crystal & symmetry & case & method & calculated E$_g$ (direct) [eV] \\
\hline
Ge$_2$Si(101) & #141 & 3.9 Å film with H-terminated surfaces & PBEsol & 2.083 \\